Simulation summary

compound, symmetry, method, "near-Fermi-level density of states (DOS, window half-width ≈ 0.2 eV) [states/eV per atom]"
tetragonal TaAu₅, P4/mmm, TM, 0.455